| compound | space group | system | functional | M_tot(with vacancy) − M_tot(pristine) [μB] |
|---|---|---|---|---|
| hexagonal Hf₂GeN | P6₃/mmc | neutral vacancy on the germanium sublattice (V_Ge) | DFT (r2SCAN) | 0.00 |
| tetragonal HgBeTe₂ | I-42d | neutral vacancy on the mercury sublattice (V_Hg) | r²SCAN+rVV10 | 0.00 |
| monoclinic LiCaMg₄Cr₄Si₅O₂₀(AsO₄) | C2 | neutral vacancy on the oxygen sublattice (V_O) | r²SCAN+U | 0.00 |
| Na2MoO4 | Fd-3m | neutral O vacancy | DFT (r2SCAN) | 0.00 |
| orthorhombic ReOs₂ | Cmcm | neutral vacancy on the osmium sublattice (V_Os) | DFT (r2SCAN) | 0.00 |
| monoclinic Ti₁₁Mo₁₀Al₅₉ | C2/m | neutral vacancy on the molybdenum sublattice (V_Mo) | DFT (r2SCAN) | 0.00 |
| β-NaFeO2-type LiGaSe₂ | - | neutral vacancy on the gallium sublattice (V_Ga) | DFT (r2SCAN) | 1 |
| MnPt3 | I4/mmm | neutral Pt vacancy | DFT (r2SCAN) | 1.04 |
| Mg3CdSe4 | I-42m | neutral Cd vacancy | r²SCAN+rVV10 | 2 |
| Ag2CdGeSe4 | Pc | neutral Ge vacancy | r²SCAN+rVV10 | 0.00 |
| Cu2HgSnTeS3 | Cm | neutral Te vacancy | DFT (r2SCAN) | 0.00 |
| orthorhombic Hf₄InN₂ | Cmcm | neutral vacancy on the nitrogen sublattice (V_N) | DFT (r2SCAN) | 0.00 |
| CaFe4(AsO4)2(SO4)4 | P1 | neutral O vacancy | r²SCAN+rVV10 | 0.00 |
| 6H-perovskite Ba₃NiIr₂O₉ | - | neutral vacancy on the oxygen sublattice (V_O) | DFT (r2SCAN) | -2 |
| tetragonal CuHg₂BS₄ | I-4 | neutral vacancy on the copper sublattice (V_Cu) | DFT (r2SCAN) | 0.00 |
| K2CdTe2 | Ibam | neutral Te vacancy | r²SCAN+rVV10 | 0.00 |
| Ag2HgSnTeSe3 | Cm | neutral Ag vacancy | r²SCAN+rVV10 | 0.00 |
| trigonal InTi₄N₅ | P-31m | neutral vacancy on the indium sublattice (V_In) | DFT (r2SCAN) | 0.00 |